When SrPdGa2 (space group Cmcm) is calculated with r2SCAN meta-GGA, the cell volume is 348.0 Å³ and the number of formula units Z is 4.